Simulation summary

crystal & symmetry & case & functional & remark & result \\
\hline
BaZn$_{3}$V$_{2}$O$_{10}$H$_{2}$ & R$\bar{3}$m & Va$_\text{O}$, 18h position, fractional coordinates 0.16, 0.84, 0.56 & r²SCAN with HSE06 band edges & further charges may be stable; By its imaginary polar vibration the perfect crystal would distort at 0 K, and these numbers are for the undistorted form & ε(+2/+1) − E$_{v}$ 3.07 eV; E$_{c}$ − ε(+2/+1) 1.59 eV \\
wurtzite InN & - & In$_\text{N}$ & r²SCAN with HSE06 band edges & further charges may be stable & ε(+4/+3) − E$_{v}$ 0.60 eV; E$_{c}$ − ε(+4/+3) 0.07 eV; ε(+3/+2) − E$_{v}$ 0.63 eV; E$_{c}$ − ε(+3/+2) 0.04 eV; ε(+2/+1) − E$_{v}$ 0.66 eV; E$_{c}$ − ε(+2/+1) 0.02 eV \\
α-Ti$_{4}$Bi$_{2}$O$_{11}$ & - & Bi$_\text{Ti}$, 8f site at (0.15, 0.26, 0.02) & r²SCAN with HSE06 band edges & - & ε(+1/-1) − E$_{v}$ 1.79 eV; E$_{c}$ − ε(+1/-1) 1.80 eV \\
Cd$_{4}$MgSe$_{5}$ & I$\bar{4}$ & v$_\text{Se}$, Wyckoff position 2c at (0, 0.5, 0.25) & DD-RSH-CAM & further charges may be stable & ε(+2/0) − E$_{v}$ 1.69 eV; E$_{c}$ − ε(+2/0) 0.82 eV \\
SiP$_{2}$O$_{7}$ & P6$_{3}$/m & C$_\text{O}$, Wyckoff position 12i (0.06, 0.33, 0.09) & DFT-HSE06 & - & ε(+2/+1) − E$_{v}$ 1.95 eV; E$_{c}$ − ε(+2/+1) 6.24 eV; ε(-1/-2) − E$_{v}$ 4.25 eV; E$_{c}$ − ε(-1/-2) 3.93 eV \\
ullmannite-type IrBiS & - & N$_\text{S}$ & r²SCAN with HSE06 band edges & - & ε(+1/0) − E$_{v}$ 0.57 eV; E$_{c}$ − ε(+1/0) 0.83 eV; ε(0/-1) − E$_{v}$ 0.58 eV; E$_{c}$ − ε(0/-1) 0.82 eV \\
Bi$_{2}$SrO$_{4}$ & C2/m & Pb$_\text{Bi}$, Wyckoff position 4i (0.42, 0, 0.73) & DFT-HSE06 & - & ε(+1/-1) − E$_{v}$ 1.21 eV; E$_{c}$ − ε(+1/-1) 2.57 eV \\
Cd$_{3}$HgSe$_{4}$ & Pmn2$_{1}$ & In$_\text{Cd}$, 4b (0.25, 0.67, 0.0) & DFT-HSE06 & - & ε(+1/0) − E$_{v}$ 1.14 eV; E$_{c}$ − ε(+1/0) 0.00 eV \\
low quartz (SiO$_{2}$) & - & Mg$_\text{Si}$–F$_\text{i}$ pair & PBE0 & Mg_Si–F_i(+1) can rearrange into a lower defect; the host may rearrange around Mg_Si–F_i(+1); Mg_Si–F_i(0) can rearrange into a lower defect; Mg_Si–F_i can rearrange into a lower defect & ε(+1/0) − E$_{v}$ 1.73 eV \\
Y$_{3}$LaO$_{6}$ & C2 & La$_\text{i}$ & DFT-HSE06 & - & ε(0/-1) − E$_{v}$ 4.92 eV; E$_{c}$ − ε(0/-1) 0.27 eV; ε(-1/-2) − E$_{v}$ 4.97 eV; E$_{c}$ − ε(-1/-2) 0.22 eV \\
sinoite (Si$_{2}$N$_{2}$O) & - & P$_\text{Si}$–H$_\text{i}$ pair & DFT-HSE06 & P_Si–H_i(+2) is lower with its parts further apart & ε(+2/0) − E$_{v}$ 2.61 eV; E$_{c}$ − ε(+2/0) 4.00 eV \\
BeCN2 & I-4m2 & N vacancy & DFT-HSE06 & - & ε(+1/0) − E$_{v}$ 3.52 eV; E$_{c}$ − ε(+1/0) 1.49 eV; ε(0/-2) − E$_{v}$ 3.72 eV; E$_{c}$ − ε(0/-2) 1.28 eV; ε(-2/-3) − E$_{v}$ 4.89 eV; E$_{c}$ − ε(-2/-3) 0.12 eV \\
Ga$_{2}$Ag$_{2}$SeS$_{3}$ & C2 & Ag$_\text{Ga}$ & DFT-HSE06 & - & ε(0/-1) − E$_{v}$ 0.44 eV; E$_{c}$ − ε(0/-1) 1.59 eV; ε(-1/-2) − E$_{v}$ 1.12 eV; E$_{c}$ − ε(-1/-2) 0.91 eV \\
TaGaSr$_{2}$O$_{6}$ & I4/m & v$_\text{Ta}$ & DFT-HSE06 & - & ε(+3/+2) − E$_{v}$ 0.96 eV; E$_{c}$ − ε(+3/+2) 4.70 eV; ε(-1/-5) − E$_{v}$ 2.00 eV; E$_{c}$ − ε(-1/-5) 3.67 eV \\
ZrHf$_{7}$O$_{16}$ & P$\bar{1}$ & Al$_\text{Zr}$ & r²SCAN with HSE06 band edges & - & ε(0/-1) − E$_{v}$ 1.13 eV; E$_{c}$ − ε(0/-1) 4.45 eV \\
witherite (BaCO3) & Pnma & K on Ba's site & r²SCAN with HSE06 band edges & further charges may be stable & ε(0/-1) − E$_{v}$ 1.60 eV; E$_{c}$ − ε(0/-1) 4.68 eV \\
Li3NbO4 & P2/c & Ti on Nb's site & DFT-HSE06 & further charges may be stable & ε(+1/-1) − E$_{v}$ 1.25 eV; E$_{c}$ − ε(+1/-1) 4.23 eV \\
Ta$_{6}$Sr$_{3}$Si$_{4}$O$_{26}$ & P$\bar{6}$2m & v$_\text{Sr}$ & DFT-HSE06 & - & ε(+2/+1) − E$_{v}$ 0.49 eV; E$_{c}$ − ε(+2/+1) 4.22 eV \\
GeTe$_{2}$O$_{6}$ & P2$_{1}$/c & v$_\text{O}$, on the 4e position, fractional coordinates 0.19, 0.09, 0.24 & DD-RSH-CAM & - & ε(+2/+1) − E$_{v}$ 3.10 eV; E$_{c}$ − ε(+2/+1) 3.73 eV; ε(+1/0) − E$_{v}$ 3.42 eV; E$_{c}$ − ε(+1/0) 3.40 eV \\
Ag2Zr(SeO3)2F2 & Cmce & F vacancy, site 8f at 0 0.15 0.39 & DFT-HSE06 & - & ε(+1/-1) − E$_{v}$ 2.65 eV; E$_{c}$ − ε(+1/-1) 1.11 eV \\
In3AsSe6 & P-1 & Sn on In's site, site 2i at 0.04 0.17 0.12 & DFT-HSE06 & - & ε(+1/0) − E$_{v}$ 1.05 eV; E$_{c}$ − ε(+1/0) 0.36 eV; ε(0/-1) − E$_{v}$ 1.07 eV; E$_{c}$ − ε(0/-1) 0.34 eV \\
LiBa2ReN4 & P21/m & Mo on Re's site & DFT-HSE06 & - & ε(0/-1) − E$_{v}$ 0.89 eV; E$_{c}$ − ε(0/-1) 1.93 eV \\
Bi2MgO6 & P42/mnm & Li on Mg's site & r²SCAN with HSE06 band edges & further charges may be stable & ε(+1/-1) − E$_{v}$ 0.78 eV \\
Te & R$\bar{3}$ & Te$_\text{i}$ & r²SCAN+rVV10 with HSE06 band edges & - & ε(0/-2) − E$_{v}$ 0.58 eV; E$_{c}$ − ε(0/-2) 0.31 eV \\
Ti$_{2}$PtBa$_{4}$O$_{10}$ & Cmce & N$_\text{O}$, 16g (0.23, 0.11, 0.96) & DFT-HSE06 & - & ε(+1/0) − E$_{v}$ 0.92 eV; E$_{c}$ − ε(+1/0) 2.78 eV; ε(0/-1) − E$_{v}$ 1.71 eV; E$_{c}$ − ε(0/-1) 1.99 eV \\
YOF & P21/c & Zr on Y's site & DFT-HSE06 & - & ε(-2/-3) − E$_{v}$ 6.60 eV; E$_{c}$ − ε(-2/-3) 0.06 eV \\
AlGaInSb$_{3}$ & Imm2 & Sn$_\text{In}$ & r²SCAN+rVV10 with HSE06 band edges & - & ε(+1/0) − E$_{v}$ 0.94 eV; E$_{c}$ − ε(+1/0) 0.01 eV \\
MgO & Fm$\bar{3}$m & B$_\text{Mg}$–N$_\text{O}$ pair & DFT-r2SCAN & - & ε(0/-2) − E$_{v}$ 5.40 eV \\
GeO & Pca2$_{1}$ & As$_\text{Ge}$ & DFT-HSE06 & - & ε(+1/-1) − E$_{v}$ 1.62 eV; E$_{c}$ − ε(+1/-1) 1.09 eV; ε(-1/-3) − E$_{v}$ 1.67 eV; E$_{c}$ − ε(-1/-3) 1.04 eV \\
CrVO4-type InPO$_{4}$ & Cmcm & Mg$_\text{In}$ & DFT-HSE06 & further charges may be stable & ε(0/-1) − E$_{v}$ 0.64 eV; E$_{c}$ − ε(0/-1) 3.83 eV \\
MgSr$_{2}$As$_{2}$ & Cmc2$_{1}$ & H$_\text{i}$ & DD-RSH-CAM & - & ε(+1/-1) − E$_{v}$ 1.03 eV; E$_{c}$ − ε(+1/-1) 1.01 eV \\
PKU-5 (Al4B6O15) & - & Mg on Al's site, site 3a at 0 0 0 & r²SCAN with HSE06 band edges & further charges may be stable & ε(0/-1) − E$_{v}$ 1.89 eV; E$_{c}$ − ε(0/-1) 5.87 eV \\